Simulation summary

A (1 0 0) slab of Ta3Te4 (space group C2/m) (half a plane of Ta termination above Te) was studied in r2SCAN, where its mean direction-averaged surface stress (tensile positive) equals -0.3 N/m.